First-principles data

crystal	space group	functional	result
orthorhombic Ti3Pd4Au	Pmma	r²SCAN	unit-cell volume 247.7 Å³; number of formula units Z 2
tetragonal AgMgSn	I4mm	DFT-LDA	unit cell volume 120.3 Å³; number of formula units Z 2; volume per atom 20.06 Å³
orthorhombic Sc2HfSe4	Cmmm	r2SCAN+rVV10	volume of the conventional unit cell 310.0 Å³; number of formula units Z 2
rhombohedral Ru2Cu3	R-3m	GGA-PBEsol	unit-cell volume (hexagonal axes) 186.8 Å³; number of formula units Z 3
trigonal ordered Sr0.5Ca0.5Sb2O6	P-31m	GGA-PBE	unit-cell volume (18 atoms) 270.2 Å³; volume per atom 15.01 Å³
FeVO3	Pna21	r2SCAN+U	unit cell volume 196.8 Å³; number of formula units Z 4
tetragonal Nb5VW4	P4/mmm	SevenNet-0 (machine-learned potential)	volume of the unit cell (10 atoms) 168.3 Å³
trigonal Cs4NaSnWO3F9	P3m1	r²SCAN	unit cell volume 713.6 Å³; number of atoms in the cell 38